Simulation summary

When MgGeN2(100) [Pna21] on top of HfO2(10-1) [P21/c] is calculated with r2SCAN+rVV10, the ideal work of separation (W_sep) is 2.23 J/m^2, the minimum interfacial distance is 1.80 angstrom and the interfacial dipole energy is -0.18 eV.
When AlP(110) [F-43m] on top of AlNbO4(20-1) [C2/m], fit 2 is calculated with r2SCAN+rVV10, the ideal work of separation (W_sep) is 0.587 J/m^2, the minimum interfacial distance is 1.84 angstrom and the interfacial dipole energy is 1.09 eV.
When I4/mcm W5Si3(110) on P-6m2 WC(11-20) is calculated with r2SCAN+rVV10, the ideal work of separation (W_sep) is 4.73 J/m^2, the minimum interfacial distance is 2.11 angstrom and the work function of W5Si3 minus that of WC is -0.211 eV.
We ran r2SCAN+rVV10 on PtGe(101) [Pnma] on top of Ta4AlC3(0001) [P63/mmc] and found that its ideal work of separation (W_sep) is 4.07 J/m^2, its minimum interfacial distance is 2.56 angstrom and its work function of PtGe minus that of Ta4AlC3 is 0.05 eV.
We ran r2SCAN+rVV10 on Ag(001) on Ti-ended Ti3AlC2(0001) (312 MAX structure) and found that its separation work is 3.04 J/m^2, its work of adhesion (capped at twice the metal surface energy) is 2.59 J/m^2, its contact angle (CA) is 0 ° and its interface spacing is 2.32 angstrom.
When the Cr(110)/anti-rutile-structured Ti2N(110) interface is calculated with r2SCAN+rVV10, the separation work is 3.29 J/m^2, the work of adhesion (capped at twice the metal surface energy) is 3.29 J/m^2, the contact angle (CA) is 87.1 ° and the interface spacing is 1.83 angstrom.
When Sr2TiO4(110) [I4/mmm] on top of La2SiO5(100) [P21/c] is calculated with r2SCAN+rVV10, the ideal work of separation (W_sep) is 1.23 J/m^2, the minimum interfacial distance is 2.00 angstrom and the interfacial dipole energy is 1.22 eV.
When As2Te3(201) [C2/m] on top of Sc2S3(001) [Fddd] is calculated with r2SCAN+rVV10, the ideal work of separation (W_sep) is 0.33 J/m^2, the minimum interfacial distance is 3.04 angstrom and the interfacial dipole energy is -0.37 eV.